- 10H-zinc sulphide, O<sub>S</sub> center, growth environment in which the defect forms most readily, lattice site 2b (1/3, 2/3, 0.18): r²SCAN with HSE06 band edges E<sub>f</sub>(q = 0, E<sub>F</sub> = E<sub>VBM</sub>) 0.66 eV, E<sub>f</sub>(q = -1, E<sub>F</sub> = E<sub>VBM</sub>) 4.33 eV, E<sub>f</sub>(q = -2, E<sub>F</sub> = E<sub>VBM</sub>) 8.21 eV
- Se<sub>2</sub>S in No. 5, H<sub>i</sub> center, in the growth regime where the defect forms most readily: r²SCAN+rVV10 with HSE06 band edges E<sub>f</sub>(q = +1, E<sub>F</sub> = E<sub>VBM</sub>) 0.78 eV, E<sub>f</sub>(q = 0, E<sub>F</sub> = E<sub>VBM</sub>) 1.38 eV, E<sub>f</sub>(q = -1, E<sub>F</sub> = E<sub>VBM</sub>) 2.46 eV
- GeSe<sub>2</sub>O<sub>6</sub> in No. 205, Mn<sub>Ge</sub> center, in the growth regime where the defect forms most readily: r²SCAN with HSE06 band edges (remark: further charges may be stable) E<sub>f</sub>(q = -1, E<sub>F</sub> = E<sub>VBM</sub>) 3.51 eV, E<sub>f</sub>(q = -2, E<sub>F</sub> = E<sub>VBM</sub>) 8.03 eV
- baddeleyite (zirconium dioxide), Ta<sub>Zr</sub> center, in the growth regime where the defect forms most readily: r²SCAN with HSE06 band edges E<sub>f</sub>(q = +1, E<sub>F</sub> = E<sub>VBM</sub>) -3.77 eV, E<sub>f</sub>(q = -1, E<sub>F</sub> = E<sub>VBM</sub>) 5.88 eV